DFT results

Task: estimate the DFT-r2SCAN result for PtTl2 in I4/mcm.
Answer: conventional cell volume 865.8 Å³ and number of atoms in the cell 36

Q: What does DFT-r2SCAN give for YAu₂Al₂ in I4/mmm, tetragonal?
A: The conventional cell volume (Z = 2) is 196.5 Å³.

Task: estimate the DFT-r2SCAN result for PtHg in P63/mmc.
Answer: conventional cell volume 83.16 Å³ and number of formula units Z 2

Q: What does RPBE give for GeBiSbTe₄ in I4̄m2, tetragonal?
A: The conventional cell volume (14 atoms) is 490.6 Å³ and the volume per atom is 35.04 Å³.

Q: What does PBE+D3(BJ) give for ZrSe₂ in P3̄m1, trigonal?
A: The conventional cell volume is 72.96 Å³ and the number of formula units Z is 1.

Task: estimate the DFT-PBEsol result for HgGa₂S₄ in Ama2, orthorhombic.
Answer: conventional cell volume (28 atoms) 625.8 Å³

Task: estimate the DFT-r2SCAN result for V₆MnCo in Amm2, orthorhombic.
Answer: conventional cell volume 587.3 Å³ and number of atoms in the cell 48

Q: What does r²SCAN+rVV10 give for Ba₃Sc₂O₅Br₂ in I4/mmm, tetragonal?
A: The conventional cell volume (24 atoms) is 453.4 Å³.

Q: What does r²SCAN+rVV10 give for CuGaGe₂P₄ in I4̄2m, tetragonal?
A: The conventional cell volume (Z = 2) is 306.9 Å³.

Task: estimate the PET-OMAD-S (machine-learned potential) result for TaNbW₂ in Fm3̄m, cubic.
Answer: conventional cell volume (16 atoms) 264.5 Å³

Q: What does DFT-r2SCAN give for MnPt₂ in I4₁/amd, tetragonal?
A: The conventional cell volume is 358.1 Å³ and the number of atoms in the cell is 24.

Task: estimate the MACE-MPA-0 (machine-learned potential) result for LiMgPtBi in F4̄3m, cubic.
Answer: conventional cell volume 304.3 Å³ and number of formula units Z 4

Task: estimate the r²SCAN+rVV10 result for (NO)(BF4) in Pnma.
Answer: conventional cell volume 324.5 Å³, number of atoms in the cell 28 and volume per atom 11.59 Å³

Q: What does B3LYP give for Ba₃MoN₄ in Pbca, orthorhombic?
A: The conventional cell volume is 1448 Å³ and the number of formula units Z is 8.

Task: estimate the CHGNet 0.3.0 (machine-learned potential) result for Al6NP4As in P3m1.
Answer: conventional cell volume (12 atoms) 233.2 Å³

Task: estimate the DFT-PBEsol result for Y₂RePt₃Si₄ in P4̄m2, tetragonal.
Answer: conventional cell volume (Z = 1) 168.5 Å³